First-principles data

formula; symmetry; theory; result
Sr3Au4Zn2; #12; r2SCAN; volume of the conventional unit cell (18 atoms) 441.4 Å³
CoGa2; P4/mmm; MACE-MPA-0 (machine-learned potential); "cell volume V (Z = 1) 44.34 Å³; volume per atom 14.78 Å³"
ZnS2O6F2; #147; r2SCAN+rVV10; unit-cell volume (Z = 1) 140.9 Å³
GaSn; P-6m2; PBEsol; unit cell volume (6 atoms) 135.0 Å³
MnCo; #51; r2SCAN; unit cell volume (4 atoms) 40.25 Å³
Ta2NbIr; #225; TPSS; "unit cell volume (Z = 4) 268.0 Å³; volume per atom 16.75 Å³"
ZrOHBr; R3m; HSE06+D3; unit cell volume (hexagonal axes, Z = 3) 177.6 Å³
GdCrIr4; #65; r2SCAN; "unit cell volume (Z = 4) 408.5 Å³; volume per atom 17.02 Å³"
BaS; #194; HSE06; unit-cell volume (Z = 2) 129.3 Å³
GaO; #71; r2SCAN; "conventional cell volume (8 atoms) 107.0 Å³; volume per atom 13.38 Å³"
CeFeSi2; #11; r2SCAN; unit cell volume (8 atoms) 136.8 Å³
FeNiP; #189; PET-OMat-S (machine-learned potential); volume of the conventional unit cell (Z = 3) 99.14 Å³
Li2TaNbO6; R3; LDA; "cell volume V (hexagonal axes) 305.7 Å³; number of formula units Z 3"
NaLiCO3; #12; PBEsol; conventional cell volume (24 atoms) 258.4 Å³
AlB3P4; Imm2; GFN1-xTB (tight binding); "volume of the unit cell (16 atoms) 301.1 Å³; volume per atom 18.82 Å³"
Ga2SeS2; #36; r2SCAN+rVV10; cell volume V (Z = 4) 423.8 Å³
Ga2SnO3; P2/m; r2SCAN+rVV10; "unit cell volume (12 atoms) 173.5 Å³; volume per atom 14.46 Å³"
RbMo3Te3; #176; r2SCAN+rVV10; "cell volume V (Z = 2) 386.0 Å³; volume per atom 27.57 Å³"
YSc2N3; #129; HSE06; "cell volume V (12 atoms) 150.0 Å³; volume per atom 12.50 Å³"
MnO; #187; r2SCAN+U; "conventional cell volume 34.42 Å³; number of formula units Z 1"
BaHo2Te4; #62; r2SCAN+rVV10; "conventional cell volume (28 atoms) 975.0 Å³; volume per atom 34.82 Å³"
LiNaAl2Se4; #42; PET-OMAD-S (machine-learned potential); "volume of the conventional unit cell (32 atoms) 787.9 Å³; volume per atom 24.62 Å³"
Y2Cr3Sn5; #38; r2SCAN; unit cell volume (Z = 4) 910.0 Å³
Zr4PdAg; #65; optB88-vdW; volume of the conventional unit cell (12 atoms) 248.0 Å³
MnFe2B4; #71; PBEsol; "cell volume V (14 atoms) 105.1 Å³; volume per atom 7.510 Å³"
Ni3Fe; #194; LDA; "unit-cell volume 81.73 Å³; number of formula units Z 2"
BeSnPBi; #9; PBEsol; volume of the conventional unit cell (Z = 4) 387.3 Å³
In; #139; r2SCAN+D3(BJ); unit cell volume (2 atoms) 51.47 Å³
W7Nb; P-4m2; PET-OMat-S (machine-learned potential); "unit cell volume (Z = 1) 133.4 Å³; volume per atom 16.68 Å³"
Na2La2AsCl5; #139; r2SCAN+D3(BJ); "unit cell volume 626.9 Å³; number of atoms in the cell 20"
FeO; #225; r2SCAN; cell volume (8 atoms) 77.57 Å³
MnCo2Al3; #123; r2SCAN; unit cell volume (6 atoms) 72.18 Å³